DFT results

PdCu2Ga2 [C2/m] | r²SCAN | permittivity at 633 nm (ε1): -10 | permittivity at 633 nm (ε2): 16
TiTaGe<sub>2</sub>Sb<sub>2</sub> [P4mm] | r²SCAN | permittivity at 633 nm (ε1): 23 | permittivity at 633 nm (ε2): 21
NbNi<sub>4</sub>Ru [F-43m] | r²SCAN | permittivity at 633 nm (ε1): -1.8 | permittivity at 633 nm (ε2): 33
Au<sub>2</sub>Bi [I4/mmm] | r²SCAN | permittivity at 633 nm (ε1): -20 | permittivity at 633 nm (ε2): 43